First-principles data

compound	space group	functional	energy of formation [eV/atom]
Hf4SiC2P	P-6m2, no. 187	r2SCAN	-1.04